Formula	Symmetry	Theory	Magnetisation [T]	Spin polarisation at Fermi level [%]
V3(P2S6)2	C2	r2SCAN+rVV10	0.033	32